## hexagonal ZnAu₂Hf (#194)
r²SCAN results
5d orbital population per Hf atom (occupied states): 3.2
DOS-weighted average of E − E_F over occupied Hf 5d states: -3.02 eV
5d orbital population per Au atom (occupied states): 9.6
DOS-weighted average of E − E_F over occupied Au 5d states: -5.71 eV
3d orbital population per Zn atom (occupied states): 10
DOS-weighted average of E − E_F over occupied Zn 3d states: -7.79 eV

## monoclinic IrPr₂LiO₆ (#14)
r²SCAN results
5d orbital population per Pr atom (occupied states): 1.2
praseodymium 5d band centre (filled states only, valence band top at zero): -3.89 eV
5d orbital population per Ir atom (occupied states): 6.3
iridium 5d band centre (filled states only, valence band top at zero): -4.54 eV
2p orbital population per O atom (occupied states): 4.9
oxygen 2p band centre (filled states only, valence band top at zero): -3.42 eV

## orthorhombic ZrGd₂O₅ (#63)
r²SCAN results
2p orbital population per O atom (occupied states): 4.9
oxygen 2p band centre (filled states only, valence band top at zero): -1.74 eV

## La2Rh4Sn3Bi (P-4m2)
r²SCAN results
6p orbital population per Bi atom (occupied states): 3.1
DOS-weighted average of E − E_F over occupied Bi 6p states: -3.68 eV

## hexagonal AlGa₂Ti₆ (#189)
r²SCAN results
3d orbital population per Ti atom (occupied states): 2.9
DOS-weighted average of E − E_F over occupied Ti 3d states: -1.22 eV
4s orbital population per Ga atom (occupied states): 1.2
DOS-weighted average of E − E_F over occupied Ga 4s states: -6.62 eV
4p orbital population per Ga atom (occupied states): 2.6
DOS-weighted average of E − E_F over occupied Ga 4p states: -2.32 eV

## Sc4ZnAl3 (R-3m)
r²SCAN results
3d orbital population per Sc atom (occupied states): 2.0
DOS-weighted average of E − E_F over occupied Sc 3d states: -1.72 eV
3d orbital population per Zn atom (occupied states): 9.9
DOS-weighted average of E − E_F over occupied Zn 3d states: -7.32 eV
3p orbital population per Al atom (occupied states): 2.5
DOS-weighted average of E − E_F over occupied Al 3p states: -2.51 eV

## triclinic WLuO₄Cl (#2)
r²SCAN results
2p orbital population per O atom (occupied states): 4.8
oxygen 2p band centre (filled states only, valence band top at zero): -2.94 eV
3p orbital population per Cl atom (occupied states): 5.5
chlorine 3p band centre (filled states only, valence band top at zero): -1.08 eV

## rhombohedral AuGeP (#160)
r²SCAN results
3p orbital population per P atom (occupied states): 3.6
phosphorus 3p band centre (filled states only, valence band top at zero): -3.44 eV

## orthorhombic AgY₄Se₃ (#65)
r²SCAN results
4d orbital population per Ag atom (occupied states): 9.7
DOS-weighted average of E − E_F over occupied Ag 4d states: -5.58 eV
4d orbital population per Y atom (occupied states): 2.2
DOS-weighted average of E − E_F over occupied Y 4d states: -2.91 eV
4p orbital population per Se atom (occupied states): 4.6
DOS-weighted average of E − E_F over occupied Se 4p states: -4.86 eV

## TiMnCoGa (Pmmm)
r²SCAN results
3d orbital population per Ti atom (occupied states): 3.0
DOS-weighted average of E − E_F over occupied Ti 3d states: -2.00 eV
3d orbital population per Mn atom (occupied states): 5.8
DOS-weighted average of E − E_F over occupied Mn 3d states: -2.25 eV
3d orbital population per Co atom (occupied states): 7.8
DOS-weighted average of E − E_F over occupied Co 3d states: -2.30 eV

## triclinic GaTeSe₂ (#1)
r2SCAN+rVV10 results
4s orbital population per Ga atom (occupied states): 1.1
gallium 4s band centre (filled states only, valence band top at zero): -7.16 eV
4p orbital population per Ga atom (occupied states): 1.8
5s orbital population per Te atom (occupied states): 1.9
tellurium 5s band centre (filled states only, valence band top at zero): -10.76 eV
5p orbital population per Te atom (occupied states): 3.8

## tetragonal AgRuZrSc (#99)
r²SCAN results
3d orbital population per Sc atom (occupied states): 1.8
DOS-weighted average of E − E_F over occupied Sc 3d states: -2.09 eV
4d orbital population per Zr atom (occupied states): 3.0
DOS-weighted average of E − E_F over occupied Zr 4d states: -2.45 eV
4d orbital population per Ru atom (occupied states): 7.4
DOS-weighted average of E − E_F over occupied Ru 4d states: -2.61 eV

## C9H15NO7 (P21)
r2SCAN+rVV10 results
2p orbital population per N atom (occupied states): 3.9
nitrogen 2p band centre (filled states only, valence band top at zero): -8.12 eV

## monoclinic O₂Bi₂F₇ (#12)
r2SCAN+rVV10 results
2p orbital population per F atom (occupied states): 5.6
DOS-weighted average of E − E_F over occupied F 2p states: -3.07 eV

## monoclinic Al₃Pd (#11)
r²SCAN results
4d orbital population per Pd atom (occupied states): 9.3
DOS-weighted average of E − E_F over occupied Pd 4d states: -4.97 eV
3p orbital population per Al atom (occupied states): 2.1
DOS-weighted average of E − E_F over occupied Al 3p states: -4.59 eV

## PbYbF5 (C2/c)
r²SCAN results
6s orbital population per Pb atom (occupied states): 1.8
lead 6s band centre (filled states only, valence band top at zero): -4.49 eV
6p orbital population per Pb atom (occupied states): 0.6
lead 6p band centre (filled states only, valence band top at zero): -3.75 eV
5d orbital population per Yb atom (occupied states): 1.0
ytterbium 5d band centre (filled states only, valence band top at zero): -3.98 eV